Task: estimate the r2SCAN result for Ca2Mg3Zn3Ge3 [P-62m].
Answer: permittivity at 633 nm (ε1) 16 and permittivity at 633 nm (ε2) 13